Bi₃Ga₅PSb [R3m]
functional: DFT-HSE06
cell volume V (hexagonal axes, Z = 3): 867.8 Å³
volume per atom: 28.93 Å³

pyrite-type NiS₂ [Pa3̄]
functional: DFT-PBEsol
volume of the conventional unit cell: 168.2 Å³
number of formula units Z: 4

3R-NbS2 [R3m]
functional: optB88-vdW
volume of the conventional unit cell (hexagonal axes, 9 atoms): 178.7 Å³

Ac₂O₄Pt [Cmce]
functional: DFT-r2SCAN
cell volume V (Z = 4): 462.6 Å³
volume per atom: 16.52 Å³

C₂Ge₃Si₅ [Cm]
functional: DFT-r2SCAN
cell volume V: 329.6 Å³
number of formula units Z: 2
volume per atom: 16.48 Å³

Bi₂O₁₀Te₃ [C2/c]
functional: DFT-r2SCAN
cell volume: 975.9 Å³
number of atoms in the cell: 60

K3Ho2ErSe6 [C2/m]
functional: r²SCAN+rVV10
volume of the unit cell (Z = 2): 672.7 Å³
volume per atom: 28.03 Å³

C₁₃H₁₅ClMoO₃ [P1̄]
functional: r²SCAN+rVV10
unit cell volume (Z = 2): 675.8 Å³

MoRuCo [P63/mmc]
functional: DFT-r2SCAN
cell volume: 78.13 Å³
number of atoms in the cell: 6

N₅Ti₈ [P4̄m2]
functional: DFT-r2SCAN
unit cell volume (Z = 1): 150.0 Å³

CaAu2Ge2 [I4/mmm]
functional: DFT (LDA)
volume of the unit cell: 196.3 Å³
number of atoms in the cell: 10

GeN₄Si₂ [Pm]
functional: optB88-vdW
volume of the unit cell (14 atoms): 160.2 Å³
volume per atom: 11.44 Å³

BiMgNa [Cmc2₁]
functional: DFT-r2SCAN
cell volume V (Z = 12): 1004 Å³
volume per atom: 27.88 Å³

MgO₄Sc₂ [Fd3̄m]
functional: DFT-r2SCAN
unit cell volume: 667.5 Å³
number of atoms in the cell: 56
volume per atom: 11.92 Å³

InO₆Sn₂Ta [P4/mmm]
functional: MACE-MPA-0 (machine-learned potential)
unit cell volume: 141.3 Å³
number of formula units Z: 1

LiRhSnTi [F4̄3m]
functional: PET-OMAD-S (machine-learned potential)
volume of the unit cell (Z = 4): 241.4 Å³